At the r²SCAN level, Y2Cu3ZnGa4 in P-4m2 shows a wavelength (dip in reflectance) of 590 nm and a reflectance (dip in reflectance) of 44 %.
At the HSE06 + spin-orbit coupling level, electrons in In2SeS in P3m1 shows a highest power factor over relaxation time (with a coefficient of at least 100 microvolt per K, 300 K) of 1.8 ×10¹⁰ W/(m K² s) and a highest power factor over relaxation time (with a coefficient of at least 100 microvolt per K, 600 K) of 20 ×10¹⁰ W/(m K² s).
At the r²SCAN level, D022 VPt3 in I4/mmm shows a highest phonon frequency of 237 cm-1, a mean phonon frequency of 141 cm-1, a Debye temperature of the mean phonon frequency of 271 K, a widest phonon gap of 0 cm-1, a zero point energy of 26.2 meV/atom and an isochoric specific heat at 298 K of 0.150 J/(g K).
At the r²SCAN+rVV10 level, In6IrSe2S in P1 shows a field gradient Vzz (S) of -1.72 ×10²¹ V/m², a field gradient's asymmetry (S) of 0.27, a quadrupole coupling size (S) of 2.88 MHz and a highest NQR line (S) of 1.46 MHz.